MACE-MPA-0 (machine-learned potential) predicts that HgPbO₃ (No. 167) has a cell volume V (hexagonal axes, Z = 6) of 446.2 Å³.

PBEsol gives TaVWSi₆ (No. 107) a cell volume V of 241.9 Å³ and a number of formula units Z of 2.

r²SCAN gives ZnSnPSb (No. 9) a cell volume V (Z = 4) of 424.3 Å³.

PW91 gives TaTiMo₁₀ (No. 139) a cell volume V of 384.8 Å³ and a number of formula units Z of 2.

PBEsol gives SiGe₃S₈ (No. 5) a cell volume V of 542.0 Å³ and a number of formula units Z of 2.

r2SCAN+D4 predicts that TbGaI (No. 164) has a cell volume V of 174.0 Å³, a number of formula units Z of 2 and a volume per atom of 29.00 Å³.

MACE-MPA-0 (machine-learned potential) gives La₆YLuO₁₂ (No. 148) a cell volume V (hexagonal axes, Z = 3) of 1054 Å³ and a volume per atom of 17.57 Å³.

r²SCAN predicts that ScCoNi₄ (No. 216) has a cell volume V (24 atoms) of 294.7 Å³.

LDA gives rutile SnO₂ (No. 136) a cell volume V of 73.14 Å³ and a number of formula units Z of 2.

PET-OMat-S (machine-learned potential) predicts that Ca₂AuPd (No. 225) has a cell volume V of 373.1 Å³ and a number of atoms in the cell of 16.

r2SCAN+rVV10 gives C₇H₁₀OS₄Si (No. 2) a cell volume V (46 atoms) of 546.0 Å³.

r2SCAN+rVV10 gives TcClF₃ (No. 4) a cell volume V (Z = 2) of 167.1 Å³ and a volume per atom of 16.71 Å³.

PET-MAD-S 1.6 (machine-learned potential) predicts that Mg5Zn4 (I4/mmm) has a cell volume V of 325.1 Å³ and a number of atoms in the cell of 18.

PET-OMat-S+D3(BJ) (machine-learned potential) gives ZnAl₂Se₄ (No. 111) a cell volume V of 163.9 Å³, a number of atoms in the cell of 7 and a volume per atom of 23.42 Å³.

HISS gives Au₂CuSn (No. 160) a cell volume V (hexagonal axes) of 227.8 Å³ and a number of formula units Z of 3.

MACE-MPA-0 (machine-learned potential) predicts that KHgSb (No. 194) has a cell volume V of 215.2 Å³, a number of formula units Z of 2 and a volume per atom of 35.86 Å³.

PBEsol gives CuBiS2 (R-3m) a cell volume V (hexagonal axes, 12 atoms) of 320.3 Å³.

HISS predicts that Cu₂ZnSnSe₄ (No. 121) has a cell volume V of 369.2 Å³ and a number of atoms in the cell of 16.

r²SCAN predicts that Sn₂GeSi₅ (No. 35) has a cell volume V (16 atoms) of 379.9 Å³.

HSE06 gives HgP₂ (No. 194) (remark: doubtful: it relaxed to a cell whose proportions differ from the given one's by over 8%) a cell volume V of 145.2 Å³, a number of formula units Z of 2 and a volume per atom of 24.19 Å³.

AM05 gives Hf4InPC2 (P-6m2) a cell volume V of 127.7 Å³, a number of formula units Z of 1 and a volume per atom of 15.96 Å³.

PBEsol gives Cu₂ZnSnS₄ (No. 112) a cell volume V (16 atoms) of 310.6 Å³.

PET-OMat-S (machine-learned potential) predicts that LaRuGe₃ (No. 107) has a cell volume V of 204.5 Å³, a number of atoms in the cell of 10 and a volume per atom of 20.45 Å³.

PBE predicts that calcite-type ScBO₃ (No. 167) has a cell volume V (hexagonal axes) of 307.5 Å³, a number of formula units Z of 6 and a volume per atom of 10.25 Å³.